Computed values

compound & space group & method & remark & result \\
\hline
VNbC$_{2}$ & P4/mmm, tetragonal & PET-MAD-S 1.6 (machine-learned potential) & - & cell volume V 41.22 Å³; number of atoms in the cell 4 \\
InGaSb2O8 & P-1 & HSE12s & - & cell volume V 135.1 Å³; number of atoms in the cell 12 \\
CsTaI$_{6}$ & C2/c, monoclinic & r²SCAN+rVV10 & - & cell volume 1294 Å³; number of atoms in the cell 32 \\
Bi2Os2O7 & Fd-3m & r²SCAN & - & unit cell volume (88 atoms) 1117 Å³ \\
Ti3FeAl4 & P4/mmm & PET-OMat-S (machine-learned potential) & - & cell volume 121.2 Å³; number of atoms in the cell 8 \\
Rh$_{3}$Sn & P6$_{3}$/mmc, hexagonal & WC & - & volume of the unit cell 120.9 Å³; number of formula units Z 2; volume per atom 15.12 Å³ \\
Er4ZnIn3 & P4/mmm & r²SCAN+rVV10 & - & conventional cell volume (8 atoms) 192.2 Å³ \\
MgZn3La4Sn4 & C2/m & r²SCAN+SOC & - & unit-cell volume 649.5 Å³; number of formula units Z 2 \\
Zn$_{2}$InGa$_{3}$O$_{8}$ & R-3m, rhombohedral & r²SCAN & - & unit cell volume (hexagonal axes) 457.9 Å³; number of formula units Z 3 \\
Mg$_{3}$Zn$_{2}$CdSe$_{3}$Te$_{3}$ & Cm, monoclinic & GGA-PBEsol & - & cell volume V 674.1 Å³; number of formula units Z 2 \\
Sr$_{2}$TiSnO$_{6}$ & Fm-3m, cubic & SevenNet-l3i5 (machine-learned potential) & - & unit cell volume 522.8 Å³; number of atoms in the cell 40 \\
RuMnO$_{4}$ & Cmmm, orthorhombic & GGA-PBEsol & doubtful & cell volume V 116.5 Å³; number of formula units Z 2; volume per atom 9.712 Å³ \\
L10 FePd & - & RPBE & - & unit cell volume (2 atoms) 28.50 Å³ \\
In$_{2}$Mo$_{3}$N$_{6}$ & P6$_{3}$/mcm, hexagonal & r²SCAN & - & volume of the conventional unit cell 250.4 Å³; number of atoms in the cell 22 \\
CaTi$_{2}$WO$_{8}$ & C2/m, monoclinic & r²SCAN & - & unit cell volume 289.0 Å³; number of atoms in the cell 24 \\
PtAuAgIn & P4$_{2}$/mmc, tetragonal & SevenNet-0 (machine-learned potential) & - & unit cell volume 143.2 Å³; number of formula units Z 2; volume per atom 17.90 Å³ \\
InAl2P3 & Cc & GGA-PBEsol & - & volume of the conventional unit cell 526.0 Å³; number of formula units Z 4 \\
V$_{2}$CAs MAX phase & - & HSEsol & - & unit cell volume (Z = 2) 89.84 Å³; volume per atom 11.23 Å³ \\
KNiVO4 & R-3 & r²SCAN+U & - & unit-cell volume (hexagonal axes) 626.2 Å³; number of atoms in the cell 42 \\
MgGa$_{2}$O$_{4}$ & I4/mmm, tetragonal & SevenNet-l3i5 (machine-learned potential) & - & cell volume V 154.0 Å³; number of atoms in the cell 14 \\
NaCuBrI & P3m1, trigonal & HSE06 & - & cell volume V 127.4 Å³; number of atoms in the cell 4; volume per atom 31.86 Å³ \\
Ru$_{8}$Ga & I4/mmm, tetragonal & GAM & - & volume of the conventional unit cell 249.4 Å³; number of atoms in the cell 18 \\
Rb$_{2}$TiTeO$_{6}$ & R3, rhombohedral & r²SCAN+rVV10 & - & unit cell volume (hexagonal axes, Z = 3) 470.1 Å³ \\
GaSc$_{5}$N$_{6}$ & P-6m2, hexagonal & r²SCAN & - & unit cell volume 157.3 Å³; number of atoms in the cell 12 \\
ScTe & Fm-3m, cubic & PET-MAD-S 1.6 (machine-learned potential) & - & unit cell volume (8 atoms) 203.2 Å³ \\
Pb$_{4}$SnSe$_{5}$ & I4/mmm, tetragonal & GFN1-xTB (tight binding) & - & volume of the unit cell (20 atoms) 504.3 Å³ \\
CoMg$_{2}$In$_{2}$ & P4/mmm, tetragonal & LAK & - & volume of the conventional unit cell (5 atoms) 119.5 Å³; volume per atom 23.90 Å³ \\
Pb$_{4}$C$_{3}$Ge & Amm2, orthorhombic & BLYP & - & volume of the conventional unit cell (16 atoms) 396.4 Å³ \\
ScFe6Al6 & Immm & r²SCAN & - & cell volume (Z = 2) 356.7 Å³; volume per atom 13.72 Å³ \\
FePt$_{2}$Ni & P4/mmm, tetragonal & MACE-MPA-0 (machine-learned potential) & - & unit cell volume (4 atoms) 55.12 Å³ \\
BaOsGeO6 & P312 & HSE06 & - & cell volume (9 atoms) 130.1 Å³ \\
AuCu3-type PuAl$_{3}$ & - & HSE06 & doubtful: the cells may be in different spin or electronic states, so their differences needn't come from the stated change & unit cell volume 77.76 Å³; number of atoms in the cell 4 \\